CuIrO₅Sr [No. 15] by r2SCAN → total magnetic moment per atom 0.0 μ_B/atom
Fe₂Ni₃Rh₄ [No. 12] by r2SCAN → total magnetic moment per atom 1.3 μ_B/atom
In2Hf4N3 [R-3m] by r2SCAN → total magnetic moment per atom 0.0 μ_B/atom
Bi₂O₃ [No. 199] by r2SCAN → total magnetic moment per atom 0.0 μ_B/atom
Ba₃Cu₂O₅ [No. 71] by r2SCAN → total magnetic moment per atom 0.0 μ_B/atom
Ba₂LaSe₅Zn [No. 36] by r²SCAN+rVV10 → total magnetic moment per atom 0.0 μ_B/atom
MnS₂ [No. 166], ε_biax = +3.6% in the (0001) plane, all other strains zero by rVV10 → total magnetic moment per atom 1.0 μ_B/atom
C₂SiTi₃ MAX phase by rev-vdW-DF2 → total magnetic moment per atom 0.0 μ_B/atom
Ca2ScRuO6 [P21/c] by r2SCAN → total magnetic moment per atom 0.0 μ_B/atom
F₆FrOs [No. 166], ε_biax = +2% in the (101̄0) plane, all other strains zero by PBEsol → total magnetic moment per atom 0.4 μ_B/atom
F₆NbV [No. 139] by AM05 → total magnetic moment per atom 0.0 μ_B/atom
Bi₂NNb₃ [No. 139] by r2SCAN → total magnetic moment per atom 0.0 μ_B/atom
FeIr2 [Cm] by r2SCAN → total magnetic moment per atom 0.0 μ_B/atom
Pt [Fm-3m] by rVV10 → total magnetic moment per atom 0.0 μ_B/atom
Ag₂HfO₅Si [No. 69] by r2SCAN → total magnetic moment per atom 0.0 μ_B/atom
CaCe₃Rb₃Se₈ [No. 166] by r²SCAN+rVV10 → total magnetic moment per atom 0.1 μ_B/atom